Within r2SCAN+rVV10, an orthorhombic CoGe2(110)/cubic CrN(100) junction (remark: this method failed a lab check: work of separation) is found to have a W_sep of 2.15 J m⁻².
N4 Sc1 Zr3 [Pm-3m] was studied in r²SCAN, where its heat of formation equals -2.02 eV per atom.
Within r²SCAN, a self-trapped hole in F6 In1 Y1 [Fm-3m] is found to have a trapping energy of 1.83 eV, a trap level above the valence band edge of 4.36 eV, an energy cost of the lattice distortion of 2.53 eV and an activation energy for hopping of 0.26 eV.
Within rVV10, Al2 I2 S1 Se1 [P-1] (remark: doubtful: it relaxed to a cell whose proportions differ from the given one's by over 8%; without LO-TO splitting) is found to have a highest phonon wavenumber at q = 0 (without LO–TO splitting) of 427 cm-1.
Ba2 Cu5 Si4 [C2/m] was studied in r²SCAN, where its mean Bader basin volume V_Bader of Ba equals 27.3 Å³, its mean Bader basin volume V_Bader of Cu equals 16.7 Å³ and its mean Bader basin volume V_Bader of Si equals 19.5 Å³.
N3 Sc1 Ti2 [P-3m1] (using the ScHf2N3 cell parameters) was studied in GGA-PBEsol, where its DOS near E_F (about ±0.2 eV) equals 0.381 states/eV per atom, its direction-averaged Drude plasma frequency equals 4.493 eV, its Drude ħω_p (ab-plane component) equals 5.006 eV, its free-carrier plasma energy in the c direction equals 3.231 eV, its orientationally averaged ρλ figure of merit equals 12.67 10⁻¹⁶ Ω m² and its basal-plane resistivity scaling figure of merit (ρ_0λ) equals 10.27 10⁻¹⁶ Ω m².
Ag1 Ba1 Ga3 [I4mm] (biaxial ε_∥ = +0.8%, (001) plane) was studied in HSE, where its lowest ω_opt(Γ) (< 0 if imaginary) equals 64.95 cm-1.
Within r²SCAN, Al1 Pd2 Zr2 [C2/c] (remark: metallic, and in good metals electrons carry most of the heat) is found to have a bulk modulus divided by modulus of rigidity of 3.57, a longitudinal acoustic velocity of 5.04 km/s, a shear sound velocity of 2.27 km/s, a mean sound velocity v_m of 2.56 km/s, a Debye temperature of 291 K and a κ_min of 0.77 W/m·K.
As1 Ca3 P2 [P-62m] was studied in r2SCAN+rVV10, where its hole effective mass in the ab plane equals 0.66 m0 and its effective mass of holes in the c direction equals 0.39 m0.
PSe2 [C2/m] was studied in r2SCAN+rVV10, where its exfoliation energy equals 18.3 meV/Å², its exfoliation energy equals 86 meV atom⁻¹, its E_exf (unrelaxed layer) equals 22.4 meV/Å² and its IE (monolayer) equals 4.90 eV.
Fe2 Pd8 Zr1 [C2/m] was studied in r²SCAN, where its heat of formation equals -0.37 eV per atom.
YRhTe [F-43m] (-1.6% biaxial strain in the (111) plane) was studied in PET-MAD-S 1.6 (machine-learned potential), where its volume equals 22.6 Å³/atom.
Within r2SCAN+U+rVV10, H4 Li1 Mn1 O14 P4 [P-1] is found to have a ΔE_hull of 13 meV atom⁻¹ and a ρ of 2.76 g/cm³.
Within r²SCAN, Al1 Sb3 V2 [P-4m2] is found to have a ħω_p of 1.24 eV, a root-mean-square Fermi velocity of 2.38 ×10⁵ m/s, a ρ·λ of 81.1 ×10⁻¹⁶ Ω m², a lowest free-carrier plasma energy of 1.13 eV, a max. plasma freq. of 1.30 eV and a resistivity × MFP along the best axis of 75.1 ×10⁻¹⁶ Ω m².
Electrons in Ca1 O10 S3 [P2_1/c] was studied in r2SCAN + SOC, where its Seebeck coefficient at 300 K and a carrier concentration of 1e+18 cm⁻³ equals -482 μV K⁻¹, its Seebeck coefficient at 300 K and a carrier concentration of 1e+19 cm⁻³ equals -286 μV K⁻¹, its Seebeck coefficient at 300 K and a carrier concentration of 1e+20 cm⁻³ equals -113 μV K⁻¹ and its Seebeck coefficient at 300 K and a carrier concentration of 1e+21 cm⁻³ equals 1 μV K⁻¹.
Within PBE0, BaSr3O3 [Imm2] (-0.5% biaxial strain in the (001) plane) is found to have a calculated E_g (direct) of 1.248 eV.
In experiments on Na (Im-3m), the C44 is 4.34 GPa (bcc, single crystal, 299 K, adiabatic). Na [Im-3m] was studied in vdW-DF-cx (remark: from a calculation that gave no moduli), where its stiffness matrix element C44 equals 5.5 GPa and its stiffness matrix element C66 equals 5.5 GPa.
Within r2SCAN+rVV10, a (11-23)-oriented surface of F3 N1 O1 [R3m] is found to have a surface energy of 0.05 J m⁻².
Within r²SCAN, Ba1 Ir2 Sb2 [P2_1/m] is found to have an unscreened Drude plasma energy of 3.45 eV, a lowest bare plasma energy over all polarisations of 2.20 eV, a lowest plasmon energy of 12.85 eV, a −ε′/ε″ (633 nm) of 0.22, a solar absorptivity of the opaque material of 45 % and a visible transmittance T_vis at a film thickness of 10 nm of 37 %.
Chlorine incorporated on the oxygen site in glassy O-Zr-Si (16.7 at.% Zr and 16.7 at.% Si, balance O) was studied in HSE (remark: this method missed its lab check; a learned potential made the glass), where its σ[ε_vert(0→+1) − E_VBM] over sites equals 1.15 eV.
Ag1 Na3 S2 [Ibam] was studied in r²SCAN, where its B_0 equals 32 GPa.
Within r2SCAN+rVV10, Cl1 Ga1 Gd1 [R-3m] (temperature: 300) (remark: without scattering by electrons or spins; metallic, and in good metals electrons carry most of the heat; the lattice part leaves out scattering by electrons, so may be too high) is found to have a largest principal value of the r2SCAN BTE lattice thermal conductivity tensor at 300 K of 8.58 W/m·K, an average LTC at 300 K excluding isotope scattering, from r2SCAN Boltzmann transport calculations of 6.16 W/m·K, a r2SCAN-BTE κ_l ∥ a at 300 K of 8.58 W/m·K, a lattice contribution to the thermal conductivity along b at 300 K (Boltzmann transport, r2SCAN meta-GGA) of 8.58 W/m·K and a lattice thermal conductivity along [001] at 300 K obtained by solving the BTE with r2SCAN force constants of 0.96 W/m·K.
Within r²SCAN, Mg1 Pd2 Sr1 [R-3m] is found to have a G of 24.5 GPa, an elastic modulus of 62.6 GPa, a Poisson's ratio (μ) of 0.28, a ρ of 5.82 g/cm³, a K of 45.9 GPa and a universal anisotropic index of 0.40.
Bi3 Sc6 Se2 Te1 [C2/m] was studied in GGA-PBEsol, where its lowest ω_opt(Γ) (< 0 if imaginary) equals 50.49 cm-1.